Simulation summary

Formula	Space group	System	measured	Functional	Remark	Result
SrCaO2	I41/amd	Li_Ca defect	-	r2SCAN with HSE06 band edges	-	transition level above valence band (0/-1) 0.86 eV; transition level below conduction band (0/-1) 4.15 eV
zinc-blende InAs	-	Cd_In defect	InAs (F-43m): defect level above the valence band 11 meV (for Cd, acceptor), defect level above the valence band 0.02 eV (for Cd, acceptor)	DD-RSH-CAM	-	transition level above valence band (0/-1) 0.02 eV; transition level below conduction band (0/-1) 0.45 eV
Mg2VN3	Cmc21	Dy on Mg's site	-	HSE06 hybrid DFT	further charges may be stable; 4f levels left out	transition level above valence band (+1/0) 2.36 eV; transition level below conduction band (+1/0) 0.70 eV
Dy2OS2	P21/c	S_i defect	-	HSE06 hybrid DFT	4f levels left out	transition level above valence band (+2/0) 0.50 eV; transition level below conduction band (+2/0) 3.05 eV; transition level above valence band (0/-2) 2.54 eV; transition level below conduction band (0/-2) 1.00 eV
tetragonal YOF	P4/nmm	vanadium substitutional on Y	-	DD-RSH-CAM	-	transition level above valence band (-1/-2) 7.58 eV; transition level above valence band (-2/-3) 7.84 eV; transition level below conduction band (-2/-3) 0.57 eV; transition level above valence band (-3/-4) 7.90 eV; transition level below conduction band (-3/-4) 0.50 eV
BiGeTe3	P-31m	H_i defect	-	r2SCAN+rVV10 with HSE06 band edges	-	transition level above valence band (+1/-1) 0.32 eV; transition level below conduction band (+1/-1) 0.43 eV
Sr2LaGaO5	Fmmm	N_O defect, Wyck. pos. 16m, x/a = 0, y/b = 0.15, z/c = 0.15	-	r2SCAN with HSE06 band edges	-	transition level above valence band (+3/+2) 0.60 eV; transition level below conduction band (+3/+2) 4.39 eV
ScAl3N4	Cm	O_N defect, Wyckoff site 2a, x = 0.56, y = 0, z = 0.25	-	HSE06 hybrid DFT	further charges may be stable	transition level above valence band (+1/0) 4.26 eV; transition level below conduction band (+1/0) 0.77 eV; transition level above valence band (0/-1) 4.74 eV; transition level below conduction band (0/-1) 0.29 eV
K4SnO4	P-1	interstitial O	-	r2SCAN with HSE06 band edges	-	transition level above valence band (+1/0) 0.65 eV; transition level below conduction band (+1/0) 3.36 eV; transition level above valence band (0/-1) 2.29 eV; transition level below conduction band (0/-1) 1.72 eV; transition level above valence band (-1/-2) 3.39 eV; transition level below conduction band (-1/-2) 0.62 eV
SrBiS2F	P4/nmm	Sr vacancy	-	r2SCAN+rVV10 with HSE06 band edges	further charges may be stable; By its imaginary polar vibration the perfect crystal would distort at 0 K, and these numbers are for the undistorted form	transition level above valence band (+4/-2) 0.62 eV; transition level below conduction band (+4/-2) 0.60 eV
HgCdTeSe	R3m	Sm_Hg defect	-	HSE06 hybrid DFT	4f levels left out	transition level above valence band (+1/0) 0.40 eV; transition level below conduction band (+1/0) 0.00 eV
Ba2VN3	Cmce	N_i defect	-	r2SCAN with HSE06 band edges	further charges may be stable	transition level above valence band (0/-1) 1.73 eV; transition level below conduction band (0/-1) 0.67 eV
Ca2V2O7	C2/m	Li_Ca defect	-	HSE06 hybrid DFT	-	transition level above valence band (0/-1) 0.98 eV; transition level below conduction band (0/-1) 3.80 eV
KCa4(BO3)3	Ama2	V_O defect, crystallographic site 4b, atomic coordinates (0.25, 0.03, 0.59)	-	r2SCAN with HSE06 band edges	further charges may be stable	transition level above valence band (+2/0) 3.71 eV; transition level below conduction band (+2/0) 2.78 eV; transition level above valence band (0/-1) 5.83 eV; transition level below conduction band (0/-1) 0.66 eV; transition level above valence band (-1/-2) 6.08 eV; transition level below conduction band (-1/-2) 0.40 eV
BeSiAsP	I212121	Nb_Si defect	-	r2SCAN with HSE06 band edges	-	transition level above valence band (+1/0) 0.55 eV; transition level below conduction band (+1/0) 0.98 eV; transition level above valence band (0/-1) 1.34 eV; transition level below conduction band (0/-1) 0.19 eV
β-BeO	-	Cu_i defect	-	r2SCAN with HSE06 band edges	further charges may be stable	transition level above valence band (+3/+2) 0.14 eV; transition level below conduction band (+3/+2) 9.00 eV; transition level above valence band (+2/+1) 2.75 eV; transition level below conduction band (+2/+1) 6.39 eV; transition level above valence band (+1/-1) 6.91 eV; transition level below conduction band (+1/-1) 2.23 eV
YSc2In3Se6	C2/m	In vacancy, site 4h at 0 0.16 0.5	-	DD-RSH-CAM	-	transition level above valence band (0/-1) 0.00 eV; transition level below conduction band (0/-1) 0.76 eV
Zn2TeSe	R3m	H_i defect	-	HSE06 hybrid DFT	-	transition level above valence band (+1/-1) 0.96 eV; transition level below conduction band (+1/-1) 0.59 eV
luzonite-type In3GaAs4	P-43m	H_i defect	-	r2SCAN+rVV10 with HSE06 band edges	-	transition level above valence band (+1/0) 0.58 eV; transition level below conduction band (+1/0) 0.00 eV
monoclinic ZrO2	-	K_i defect	-	HSE06 hybrid DFT	further charges may be stable	transition level above valence band (+1/0) 4.80 eV; transition level below conduction band (+1/0) 0.46 eV
K-phase YSiO2N	C2/c	Mg_Y defect, 4e (0, 0.01, 0.25)	-	r2SCAN with HSE06 band edges	further charges may be stable; By its imaginary polar vibration the perfect crystal would distort at 0 K, and these numbers are for the undistorted form	transition level above valence band (0/-1) 1.53 eV; transition level below conduction band (0/-1) 4.24 eV
P4ON6	Pnnm	N_i defect	-	HSE06 hybrid DFT	-	transition level above valence band (+1/0) 1.49 eV; transition level below conduction band (+1/0) 4.53 eV; transition level above valence band (0/-1) 3.10 eV; transition level below conduction band (0/-1) 2.92 eV
HfO2	Pca21	Sc_Hf–Ta_Hf center	-	HSE06 hybrid DFT	some electrons of Sc_Hf–Ta_Hf(-6) may be the host's own; Sc_Hf–Ta_Hf(-6) may not be converged; some electrons of Sc_Hf–Ta_Hf(-8) may be the host's own; Sc_Hf–Ta_Hf(-8) may not be converged	transition level above valence band (-6/-8) 5.93 eV; transition level below conduction band (-6/-8) 0.15 eV
cubic Dy2O3	-	Al_i defect	-	DD-RSH-CAM	4f levels left out	transition level above valence band (+3/+2) 5.25 eV; transition level below conduction band (+3/+2) 1.66 eV; transition level above valence band (0/-1) 5.98 eV; transition level below conduction band (0/-1) 0.93 eV